According to a dielectric-dependent hybrid + SOC, the junction between β-(Al0.625Ga0.375)2O3 and β-(Al0.125Ga0.875)2O3 on β-(Al0.625Ga0.375)2O3(−201) (remark: this method failed a lab check: barrier for holes) has a valence band discontinuity ΔEv (positive if higher in β-(Al0.625Ga0.375)2O3) of -0.288 eV.
According to a dielectric-dependent hybrid + SOC, the junction between SrZr0.25Ti0.75O3 and potassium niobate on PrScO3(001) has a valence band discontinuity ΔEv (positive if higher in SrZr0.25Ti0.75O3) of -0.166 eV, a calculated energy gap of SrZr0.25Ti0.75O3 of 3.661 eV and a calculated energy gap of KNbO3 of 2.821 eV.
According to a dielectric-dependent hybrid + SOC, the junction between β-(Al0.625Ga0.375)2O3 and β-Al1.5In0.25Ga0.25O3 on β-Al1.5In0.25Ga0.25O3(−201) (remark: this method failed a lab check: barrier for holes) has a valence band discontinuity ΔEv (positive if higher in β-(Al0.625Ga0.375)2O3) of -0.156 eV.
According to HSE06 + SOC, the junction between ZnSSe (68.75% Se) and germanium on Ge(110) has a valence band discontinuity ΔEv (positive if higher in ZnS0.3125Se0.6875) of -1.649 eV, a calculated energy gap of ZnS0.3125Se0.6875 of 2.382 eV and a calculated energy gap of Ge of 0.716 eV.
At the HSE06 + SOC level, the junction between Mg0.3125Cd0.125Zn0.5625O and zinc oxide on GaN(0001) (remark: this method failed a lab check: barrier for holes) shows a valence band discontinuity ΔEv (positive if higher in Mg0.3125Cd0.125Zn0.5625O) of -0.121 eV.
According to a dielectric-dependent hybrid + SOC, the junction between β-(Al0.75In0.25)2O3 and β-Ga2O3 on β-Ga2O3(010) (remark: this method failed a lab check: barrier for holes) has a valence band discontinuity ΔEv (positive if higher in β-(Al0.75In0.25)2O3) of -0.225 eV.
At the a dielectric-dependent hybrid + SOC level, the junction between KTa0.75Sb0.25O3 and potassium niobate on PrScO3(001) shows a valence band discontinuity ΔEv (positive if higher in KTa0.75Sb0.25O3) of -0.351 eV, a calculated energy gap of KTa0.75Sb0.25O3 of 4.00 eV and a calculated energy gap of KNbO3 of 2.82 eV.
At the a dielectric-dependent hybrid + SOC level, the junction between LaSc0.75In0.25O3 and lead hafnate on NdScO3(001) shows a valence band discontinuity ΔEv (positive if higher in LaSc0.75In0.25O3) of -0.607 eV, a calculated energy gap of LaSc0.75In0.25O3 of 6.434 eV and a calculated energy gap of PbHfO3 of 3.099 eV.
According to a dielectric-dependent hybrid + SOC, the junction between potassium niobate and sodium tantalate on SrTiO3(001) has a valence band discontinuity ΔEv (positive if higher in KNbO3) of 0.339 eV, a calculated energy gap of KNbO3 of 2.983 eV and a calculated energy gap of NaTaO3 of 4.452 eV.
According to a dielectric-dependent hybrid + SOC, the junction between K0.5Na0.5NbO3 and lanthanum scandate on K0.5Na0.5NbO3(001) has a valence band discontinuity ΔEv (positive if higher in K0.5Na0.5NbO3) of -0.040 eV, a calculated energy gap of K0.5Na0.5NbO3 of 3.067 eV and a calculated energy gap of LaScO3 of 6.213 eV.
At the HSE06 + SOC level, the junction between Cd0.875Mg0.125S0.875Te0.125 and In0.1875Al0.8125P0.5Sb0.5 on InP(110) shows a valence band discontinuity ΔEv (positive if higher in Cd0.875Mg0.125S0.875Te0.125) of -1.022 eV, a calculated energy gap of Cd0.875Mg0.125S0.875Te0.125 of 1.824 eV and a calculated energy gap of In0.1875Al0.8125P0.5Sb0.5 of 1.513 eV.
According to a dielectric-dependent hybrid + SOC, the junction between β-AlIn0.25Ga0.75O3 and β-Al1.25In0.5Ga0.25O3 on β-AlIn0.25Ga0.75O3(001) (remark: this method failed a lab check: barrier for holes) has a valence band discontinuity ΔEv (positive if higher in β-AlIn0.25Ga0.75O3) of -0.019 eV.
According to HSE06 + SOC, the junction between CdZnO (12.5% Cd) and MgZnO (25% Mg) on GaN(10−10) (remark: this method failed a lab check: barrier for holes) has a valence band discontinuity ΔEv (positive if higher in Cd0.125Zn0.875O) of 0.308 eV.
At the HSE06 + SOC level, the junction between In0.1875Al0.8125As0.375Sb0.625 and gallium antimonide on GaSb(001) shows a valence band discontinuity ΔEv (positive if higher in In0.1875Al0.8125As0.375Sb0.625) of -0.527 eV, a calculated energy gap of In0.1875Al0.8125As0.375Sb0.625 of 1.430 eV and a calculated energy gap of GaSb of 0.589 eV.
According to HSE06 + SOC, the junction between AlGaN (31.25% Al) and AlGaN (56.25% Al) on GaN(0001) (remark: this method failed a lab check: barrier for holes) has a valence band discontinuity ΔEv (positive if higher in Al0.3125Ga0.6875N) of 0.109 eV.
According to a dielectric-dependent hybrid + SOC, the junction between β-Al1.25In0.5Ga0.25O3 and β-(Al0.375Ga0.625)2O3 on β-(Al0.375Ga0.625)2O3(001) (remark: this method failed a lab check: barrier for holes) has a valence band discontinuity ΔEv (positive if higher in β-Al1.25In0.5Ga0.25O3) of 0.085 eV.